crystal; symmetry; method; result
TaPd; P4/nmm; r²SCAN; "unit cell volume 65.55 Å³; number of formula units Z 2; volume per atom 16.39 Å³"
Mg7EuRu4Fe; #44; PBE+U; "unit cell volume 477.6 Å³; number of atoms in the cell 26"
VSnS2Se2; #12; PBE+D3(BJ); "unit cell volume 255.4 Å³; number of atoms in the cell 12; volume per atom 21.28 Å³"
beta-Mg3As2; #164; HSE06; unit cell volume (Z = 1) 105.9 Å³